Task: estimate the hybrid DFT (HSE06) result for NiMnAl2O6 in R3, #146.
Answer: E_form -2.3 eV/atom

Task: estimate the DFT (r2SCAN) result for ScCoB2 in Pnma, #62.
Answer: Co quadrupolar coupling magnitude 46.6 MHz, max. NQR freq. (Co) 9.78 MHz, EFG tensor eigenvalue Vzz for B -0.62 ×10²¹ V/m², asymmetry parameter η of the B EFG tensor 0.45, B quadrupolar coupling magnitude 0.610 MHz and max. NQR freq. (B) 0.315 MHz

Q: What does r2SCAN+rVV10 give for CaAgBi2 in P4/nmm?
A: The plasma frequency is 4.64 eV, the Fermi-surface rms average of vF is 7.04 ×10⁵ m/s, the figure of merit ρ0λ is 17.3 ×10⁻¹⁶ Ω m², the ħω_p,min is 3.75 eV, the max. plasma freq. is 5.03 eV and the product of resistivity and electron mean free path along the most favourable axis is 15.7 ×10⁻¹⁶ Ω m².

Task: estimate the TPSS result for Mg4CdTe5 in I-4m2.
Answer: E_form -0.8 eV/atom

Q: What does r2SCAN+rVV10 give for Cr2SnSe5 in C2/m, #12?
A: The maximum on-site magnetic moment is 2.85 μ_B, the Js is 0.00 T, the magnitude of the spin polarisation P at the Fermi energy is 28 % and the E(lowest non-FM order) − E(FM) is -32 meV per magnetic atom.

Task: estimate the DFT (r2SCAN) result for Mg4In5Sn in P4/mmm, #123.
Answer: plasma frequency 7.56 eV, Fermi-surface rms average of vF 11.0 ×10⁵ m/s, figure of merit ρ0λ 10.4 ×10⁻¹⁶ Ω m², ħω_p,min 6.75 eV, max. plasma freq. 7.94 eV and product of resistivity and electron mean free path along the most favourable axis 9.84 ×10⁻¹⁶ Ω m²

Q: What does GW (G₀W₀@HSE06) give for Tl3TeBr in C2/m, #12?
A: The computed band-gap energy is 1.2 eV.

Q: What does PET-OMAD-S (machine-learned potential) give for Li4BaBi2 in R-3m, #166?
A: The minimum optical phonon frequency ω_min at the Γ point (imaginary modes negative) is 46.00 cm-1, the lattice thermal conductivity (κxx + κyy + κzz)/3 at 300 K is 2.294 W m-1 K-1, the phonon thermal conductivity κph in the plane normal to c at 300 K is 2.662 W m-1 K-1, the lattice thermal conductivity in the c direction at 300 K is 1.558 W m-1 K-1 and the orientation-averaged phonon thermal conductivity at 300 K for isotopically pure material is 2.302 W m-1 K-1.

Task: estimate the DFT (r2SCAN) result for Rb5TlF6 in C2/m, #12.
Answer: average Bader charge of Rb 0.88 e, average Bader charge of Tl 0.82 e and average Bader charge of F -0.87 e

Q: What does DFT (r2SCAN) give for La4Mg3Sn in R-3m?
A: The ε″ (interband, 3 eV) is 11 and the ε″ (interband, 5 eV) is 5.6.

Task: estimate the r2SCAN+rVV10 result for Fr2RbScI6 in Fm-3m, #225.
Answer: computed band-gap energy 2.8 eV

Task: estimate the HISS result for Ga5PAs3Sb in R3m, #160 (+1.5% uniaxial strain along [11-20]).
Answer: computed band-gap energy 0.8 eV